1. triclinic C₈H₃Cl₃N₂O₂ in P1̄: r2SCAN+rVV10 calculated energy band gap 3.14 eV
2. orthorhombic PdNiY₂As₂ in Pmc2₁: HSE06 calculated energy band gap 0.00 eV
3. Pb5Si3 in Pm: HSE06 calculated energy band gap 0.00 eV
4. monoclinic PtFeCa₂O₆ in P2₁/c: HSE06 calculated energy band gap 0.64 eV
5. Na2Ag2ThTe4 in C2/m: HSE06 calculated energy band gap 1.05 eV
6. orthorhombic ordered HgCl₁.₅I₀.₅ in Pmm2: r2SCAN+D4 calculated energy band gap 1.27 eV
7. tetragonal URh₂O₆ in P4₂/mnm: HSE06 calculated energy band gap 2.06 eV
8. trigonal CuLiNaF₆(112̄0) surface in P312, 5.0 Å film: PBEsol+DMFT calculated energy band gap 0.00 eV
9. monoclinic Np₂LaRb₃Te₆ in C2/m: HSE06 calculated energy band gap 1.62 eV
10. tetragonal Ga₂Pt₄Sr(0 0 1) surface in P4₂/mnm, 6.0 Å film: optB88-vdW calculated energy band gap 0.00 eV
11. rhombohedral Co₃VSc₂ in R3̄m: r2SCAN calculated energy band gap 0.00 eV
12. monoclinic RhNiTa₂ in P2/m, 4 + 4 superlattice: r2SCAN+rVV10 calculated energy band gap 0.00 eV
13. monoclinic cuprous ferrite in C2/m, +2.4% biaxial strain in the (001) plane: PBEsol calculated energy band gap 0.00 eV [lab value: unstrained CuFeO2 (delafossite, R-3m): band gap = 1.5 eV (indirect, approximate)]
14. tetragonal Al₆PAs₅ in P4̄m2, at 1 GPa: M06-2X calculated energy band gap 4.01 eV
15. rhombohedral InAgLi₂Cl₆ in R3: HSE06 calculated energy band gap 3.70 eV
16. monoclinic ordered PbCd₂Se₁.₅Te₁.₅ in Cm, at 1.5 GPa: B3PW91 calculated energy band gap 1.84 eV
17. hexagonal Mn₃ZnN₂ in P6₃/mmc: HSE06 calculated energy band gap 0.00 eV
18. tetragonal Au₃K₂Cs in P4/mmm: HSE06 calculated energy band gap 0.00 eV
19. orthorhombic AlGa₂NP₂ in Imm2, at 4 GPa: rSCAN calculated energy band gap 0.84 eV
20. thiospinel MnCo₂S₄: HSE06 calculated energy band gap 1.80 eV
21. fluorite thoria: HSE06 calculated energy band gap 6.16 eV [lab value: band gap = 5.75 eV]
22. monazite-type lanthanum arsenate in P2₁/c: HSE06 calculated energy band gap 6.35 eV
23. HfIrBi in F-43m, on the lattice of HfCoBi: HSE06 calculated energy band gap 1.31 eV
24. rhombohedral Au₃K₂CsAs₂ in R3̄m: OFR2 calculated energy band gap 1.28 eV